Calculated properties

compound, space group, case, theory, remark, magnetic moment [μB/atom], experiment
orthorhombic ZrMnP2S, No. 59, -, r2SCAN+rVV10, -, 0.0, -
Cs4O, I41/amd, -, rev-vdW-DF2, -, 0.0, -
D019 Fe3Ga, -, -0.8% biaxial strain in the (10-10) plane, r2SCAN meta-GGA, -, 1.9, -
cubic Cs2NaBiO3, No. 198, -, HSE06 hybrid DFT, -, 0.0, -
high-temperature Ru2Ge3, -, -, r2SCAN meta-GGA, -, 0.0, -
monoclinic LiSr2Mg2AlN4, No. 14, -, r2SCAN meta-GGA, -, 0.0, -
tetragonal CrPt4Au3, No. 139, on the lattice of CrPt4Cu3, BEEF-vdW, -, 0.3, -
Cu3Au-type Pt3Ni, -, -, optB88-vdW, doubtful, 0.3, -
orthorhombic ordered Sr0.5Ca0.5VO3, No. 26, -, r2SCAN+U, -, 0.0, -
cubic ScCoPtSn, No. 216, -, r2SCAN meta-GGA, -, 0.5, -
magnetite (Fe3O4), Fd-3m, -, optB88-vdW, -, 0.6, saturation moment per atom 0.586 μB (approximate)
Nb2Co3Ir3, P-6m2, -, r2SCAN meta-GGA, -, 0.0, -
RbIn3O5, Pnma, -, r2SCAN meta-GGA, -, 0.0, -
TiVGe, I4/mmm, -, r2SCAN meta-GGA, -, 0.0, -
zinc blende copper monofluoride, -, -, HSEsol, -, 0.0, -
orthorhombic Mn2VS3, No. 71, -, r2SCAN+rVV10, -, 0.0, -